DFT results

At the r2SCAN+U level, MnSiF6 (Pnn2) shows a unit-cell volume of 194.7 Å³ and a number of atoms in the cell of 16. According to r2SCAN+rVV10, Sr3AsCl3 (Pm-3m) has a unit-cell volume of 221.8 Å³ and a number of atoms in the cell of 7. According to optB88-vdW, Cu3Au-type VPt3 has a unit-cell volume (4 atoms) of 60.44 Å³ and a volume per atom of 15.11 Å³. At the OFR2 level, LaGa2 (P6/mmm) shows a unit-cell volume (3 atoms) of 69.59 Å³. According to DFT (LDA), BaPdPtZn2 (I4mm) has a unit-cell volume of 197.1 Å³ and a number of formula units Z of 2. According to DFT-PBEsol, SbNO (I2_12_12_1) has a unit-cell volume of 239.7 Å³ and a number of formula units Z of 4. According to DFT-r2SCAN, Ga3AsSb2 (I-4m2) has a unit-cell volume (Z = 2) of 320.4 Å³ and a volume per atom of 26.70 Å³. At the PET-MAD-S 1.6+D3(BJ) (machine-learned potential) level, MgAu2F12 (P-4m2) shows a unit-cell volume of 225.0 Å³ and a number of atoms in the cell of 15.